Calculated properties

AgSb₂Te₄ (R3̄m), ultrathin sheet, 2-layer slab by rVV10 → cleavage energy 0.51 J/m^2
ordered PtS₁.₅Se₀.₅ (Cm), ultrathin sheet, 1-layer-thick film by r2SCAN+D3(BJ)+SOC → cleavage energy 0.43 J/m^2
HgVO₃ (P1̄), ultrathin sheet, 2-layer slab by PET-OMat-S+D3(BJ) (machine-learned potential) → cleavage energy 0.75 J/m^2
CoSe (R-3m), sheet, 4 layers by rVV10 → cleavage energy 0.47 J/m^2
Hf3Pt2Se10 (C2/m), sheet, 1 layer by SevenNet-0+D3(BJ) (machine-learned potential) → cleavage energy 0.50 J/m^2
W2MoS4Te2 (Cm), sheet, 1 layer by HSE06+D3 → cleavage energy 0.39 J/m^2